Computed values

With DFT-PBE, we obtain for CoNi3Si8 in P4/mmm a conventional cell volume of 158.3 Å³ and a number of atoms in the cell of 12.
With MS2, we obtain for cubic Pb2ScNbO6 in Fm-3m a unit-cell volume of 540.5 Å³ and a number of formula units Z of 4.
Calculations on Rb2NaInI4 in P2/m with WC yield a unit cell volume (8 atoms) of 339.8 Å³ and a volume per atom of 42.47 Å³.
With hybrid DFT (HSE06), we obtain for AsAuC2Mo4 in P-6m2 a unit cell volume of 107.5 Å³ and a number of formula units Z of 1.